Calculated properties

## IrRuV2 (Immm, no. 71)
r2SCAN results
enthalpy of formation: -0.47 eV atom⁻¹

## SnPd2Te (P-6m2, no. 187)
r2SCAN results
interband part of Im ε(ω) at a photon energy of 3 eV: 10
interband part of Im ε(ω) at a photon energy of 5 eV: 6.9

## orthorhombic Zn2BaAs2, point defect La_Ba
r²SCAN with HSE06 band edges results
remark: further charges may be stable
(0/+) level relative to the valence band maximum: 0.77 eV
(0/+) level's depth below the conduction band minimum: 0.01 eV

## Mo2LaSi2C (P4/mmm, no. 123)
PBEsol results
single-crystal elastic constant C33: 300.7 GPa
single-crystal elastic constant C44: 96.58 GPa
Voigt-Reuss-Hill Poisson ratio ν_VRH: 0.249
longitudinal wave velocity of the polycrystalline aggregate: 6.866 km/s
polycrystalline transverse sound velocity: 3.970 km/s
ΘD (elastic): 520.6 K

## half-Heusler zirconium nickel tin, point defect V_Sn, under the most favorable growth conditions for the defect
r²SCAN with HSE06 band edges results
remark: further charges may be stable
ΔHf (EF = E_VBM + Eg/2): 3.51 eV

## Ibam Ba2ZnBi2(010)/Aea2 Si2CN4(100) interface
r²SCAN+rVV10 results
ideal work of separation (W_sep): 0.69 J m-2
shortest distance across the interface: 2.70 Å
interfacial dipole: -1.25 eV

## CrLuB4 (Pbam, no. 55)
HSE06 results
computed band gap: 0.00 eV

## In2MnTeO8 (Cmmm, no. 65)
r²SCAN+U results
modulus of the Mn atomic spin moment with SO coupling: 2.64 Bohr magnetons

## AlGaInBAs4 (I-4, no. 82), cell parameters taken from InGaAlBP4
r2SCAN results
remark: doubtful
static relative permittivity: 11.7

## monoclinic bismuth manganite (C2/c, no. 15), 300 K
r²SCAN+U results
median mean free path of heat carriers: 22 nm
κ-weighted median phonon speed: 2.1 km/s
median phonon scattering time for heat-carrying modes: 8.9 ps

## SnFeMn (Pnma, no. 62), biaxial ε∥ = -2.4%, (001) plane
HSE06 results
electronic density of states near the Fermi level (within about 0.4 eV): 0.321 states/eV per atom
spin polarization near the Fermi level: -23.64 %
highest spin magnetic moment among all atomic sites: 3.787 Bohr magnetons

## AgHg2AlS4 (I-42m)
r²SCAN+rVV10 results
density ρ: 5.95 g/cm3
decomposition energy (negative if stable): 27 meV per atom
E_coh: 3.13 eV atom⁻¹